{"compound": "AuIn2", "space_group": "Fm-3m", "system": "at 300 K", "method": "r2SCAN", "cubic forces at classical thermal displacements percent of harmonic": 27, "four phonon percent of heat carrying phonons scattering": 14, "tunnelling percent of conductivity": 3}
{"compound": "rhombohedral La₂GeI₂(0001) deposited on cubic gallium antimonide (111)B, lattice match 2", "method": "r²SCAN+rVV10", "work of separation [J/m²]": 0.208, "shortest distance across [Å]": 4.10, "interface dipole [eV]": -0.269}
{"compound": "F5 O1 V2", "space_group": "P1, no. 1", "method": "r²SCAN+U and HSE06", "largest longitudinal e [C/m²]": 0.50, "largest longitudinal d [pC/N]": 3.7, "largest shear d [pC/N]": 5.6, "size of hydrostatic d [pC/N]": 7.0, "largest longitudinal g [mV m/N]": 54.3, "largest thickness coupling k2 [%]": 2.5}
{"compound": "Ag1 Cu2 P1 S4", "space_group": "Pmn2₁, no. 31", "system": "Ni_Ag defect, 1 in 4", "method": "r2SCAN", "substitution energy [eV]": 0.26}
{"compound": "CaCo3(CO3)4", "space_group": "P1", "method": "r²SCAN+U", "elastic constant (C45) [GPa]": 16.2, "elastic constant (C46) [GPa]": 3.7, "elastic constant (C56) [GPa]": -0.7}
{"compound": "Au1 Ir2 Zn4", "space_group": "Cmmm, no. 65", "method": "r2SCAN", "wavelength (dip in reflectance) [nm]": 440, "reflectance (dip in reflectance) [%]": 39}
{"compound": "N3 Sb12 Sn1 Zr20", "space_group": "P3̄1m, no. 162", "method": "r2SCAN", "energy of formation [eV/atom]": -0.95}
{"compound": "Ti3Pt4Bi2Sb2", "space_group": "I-42m", "system": "(001) surface, ending in half a plane of Pt over Sb, from the bulk band edges", "method": "HSE06", "surface electron affinity [eV]": 3.58}
{"compound": "α-aluminum(III) oxide", "system": "Ti_Al-Zn_Al complex", "method": "HSE06", "binding energy (positive if they attract) (Ti_Al(+1) + Zn_Al(+1) → Ti_Al–Zn_Al(+2)) [eV]": -0.22, "binding energy (positive if they attract) (Ti_Al(+1) + Zn_Al(0) → Ti_Al–Zn_Al(+1)) [eV]": 0.19, "binding energy (positive if they attract) (Ti_Al(+1) + Zn_Al(-1) → Ti_Al–Zn_Al(0)) [eV]": 0.69, "binding energy (positive if they attract) (Ti_Al(0) + Zn_Al(-1) → Ti_Al–Zn_Al(-1)) [eV]": 0.14, "binding energy (positive if they attract) (Ti_Al(-1) + Zn_Al(-1) → Ti_Al–Zn_Al(-2)) [eV]": -0.44}
{"compound": "As1 Hf1 P1 Ti1", "space_group": "P3̄m1, no. 164", "method": "r2SCAN", "quadrupole coupling size (Ti) [MHz]": 8.93, "highest NQR line (Ti) [MHz]": 1.91, "field gradient Vzz (As) [×10²¹ V/m²]": -0.66, "field gradient's asymmetry (As)": 0.00, "quadrupole coupling size (As) [MHz]": 4.98, "highest NQR line (As) [MHz]": 2.49}
{"compound": "Fe₂B₂O₅ (iron(II) pyroborate)", "space_group": "P1̄, no. 2", "method": "r²SCAN+U and HSE06", "strongest infrared line [cm-1]": 1379, "strongest infrared line's intensity [km/mol]": 2517, "total infrared intensity [km/mol]": 7705, "highest polar longitudinal frequency [cm-1]": 1547}
{"compound": "rhombohedral RbHoSe₂(101̄4)/orthorhombic indium monosulfide (010) heterojunction", "method": "r²SCAN+rVV10 with HSE06 band edges", "remark": "4f levels left out", "valence offset (film less substrate) [eV]": 1.43, "conduction offset (film less substrate) [eV]": 2.11}
{"compound": "Ni2 Rh3 V3", "space_group": "Immm, no. 71", "method": "r2SCAN", "calculated band gap [eV]": 0.00}
{"compound": "Cl1 H1 Sc1", "space_group": "R3̄m, no. 166", "method": "HSE06 + SOC", "undoped conductivity over relaxation time (a, 300 K) [×10¹⁸ per Ω m s]": 49, "undoped conductivity over relaxation time (a, 600 K) [×10¹⁸ per Ω m s]": 52, "undoped conductivity over relaxation time (a, 900 K) [×10¹⁸ per Ω m s]": 57}
{"compound": "BaAu2Bi2", "space_group": "I4/mmm", "method": "r²SCAN+rVV10", "nearest neighbours (Au–Au) [Å]": 2.65, "nearest neighbours (Au–Bi) [Å]": 3.01, "nearest neighbours (Ba–Au) [Å]": 3.59}
{"compound": "K3 Se8 Y3 Zr1", "space_group": "R3̄m, no. 166", "method": "r²SCAN+rVV10", "nearest neighbours (Zr–Se) [Å]": 2.73, "nearest neighbours (Y–Se) [Å]": 2.85, "nearest neighbours (K–Se) [Å]": 3.26}
{"compound": "Cs1 Gd1 Te4", "space_group": "P4/nbm, no. 125", "method": "r²SCAN+rVV10", "Neel temperature [K]": 2.8, "mean field temperature [K]": 7.2, "Curie Weiss temperature [K]": -16, "magnon bandwidth [meV]": 0.85, "fastest magnon speed [km/s]": 0.62}
{"compound": "C₁₄H₁₉NO₄S", "space_group": "P2₁, no. 4", "method": "r²SCAN+rVV10", "nearest neighbours (C–S) [Å]": 1.82}
{"compound": "cubic chromium nitride (100) deposited on rhombohedral strontium cyanamide (011̄2)", "method": "r²SCAN+rVV10", "work of separation [J/m²]": 0.89, "shortest distance across [Å]": 2.16, "interface dipole [eV]": 1.14}
{"compound": "Cs2SrAs2O7", "space_group": "C2/c", "method": "r²SCAN shifted to the HSE06 gap", "onset of direct absorption at 1 per μm [eV]": 6.28, "calculated onset above band gap [eV]": 0.48, "onset of direct absorption at 10 per μm [eV]": 6.92, "direct absorption at 589 nm [per μm]": 0.00, "efficiency of an ideal solar cell 0.5 μm thick by direct absorption [%]": 0.0}
{"compound": "Nb3 S6 Sn1", "space_group": "P6₃22, no. 182", "method": "r²SCAN + SOC", "remark": "The undoped crystal's own electrons and holes change the coefficient by 10 μV/K or more up to 10²¹ per cm³ at 300 K, up to 10²¹ at 600 K and up to 10²¹ at 900 K, and the second set's often at heavier doping and lower temperature too. Those values hang on the overlap, and on giving electrons and holes the same relaxation time. r2SCAN can close a real gap. HSE06 gives these bands no gap", "undoped conductivity over relaxation time (a, 300 K) [×10¹⁸ per Ω m s]": 150, "undoped conductivity over relaxation time (a, 600 K) [×10¹⁸ per Ω m s]": 150, "undoped conductivity over relaxation time (a, 900 K) [×10¹⁸ per Ω m s]": 140, "undoped conductivity over relaxation time (c, 300 K) [×10¹⁸ per Ω m s]": 9.1, "undoped conductivity over relaxation time (c, 600 K) [×10¹⁸ per Ω m s]": 8.7, "undoped conductivity over relaxation time (c, 900 K) [×10¹⁸ per Ω m s]": 8.3}
{"compound": "Ge1 Ir6", "space_group": "P2₁/m, no. 11", "method": "r2SCAN", "density [g/cm³]": 19.75, "energy above competing phases [meV/atom]": 32, "cohesive energy [eV/atom]": 6.72, "states at Fermi level [per eV per atom]": 0.75}
{"compound": "Br6 Cd1 Li2 Pb1", "space_group": "R3, no. 146", "method": "r²SCAN+rVV10", "band centre from the valence band top (filled shells, Br 4p) [eV]": -1.68}
{"compound": "C1 Ni1 Zr3", "space_group": "Cmcm, no. 63", "system": "(130) facet, no spin", "method": "r2SCAN", "surface energy [J/m2]": 1.86}